Compound	System	Theory	Remark	Dopant-induced potential step at the SiO2/Si interface (positive when SiO2 bands rise relative to Si) [eV]
Ga_Si at the graded SiO2/Si(110) interface	at a coverage of 1.59 × 10¹⁴ atoms cm⁻²	DFT-HSE06	includes band bending; an idealized interface; this method failed its lab check	0.26